Simulation summary

r²SCAN shifted to the HSE06 gap predicts that AcBeGaO₄ (I4̄) has a real part of the refractive index at 589 nm with the electric field perpendicular to c of 1.83 and a refractive index along the c axis at 589 nm of 1.81.
r²SCAN shifted to the HSE06 gap gives Al₂BaP₂ (P2₁/m) an index of refraction at 33° to the a-axis for a wavelength of 589 nm of 3.58, a refractive index n along [010] at λ = 589 nm of 3.62 and a n(589 nm) at 36° from c of 4.24.
r²SCAN shifted to the HSE06 gap gives Ba3CdPu2O9 (P-3m1) a real part of the refractive index at 589 nm with the electric field perpendicular to c of 2.14 and a refractive index along the c axis at 589 nm of 2.17.
r²SCAN+rVV10 shifted to the HSE06 gap predicts that Au₂Cl₂Se (P1̄) has an index of refraction at 41° to the a-axis for a wavelength of 589 nm of 3.06, a RI at 589 nm (vibration direction 33° from b) of 2.27 and a n(589 nm) at 36° from c of 2.91.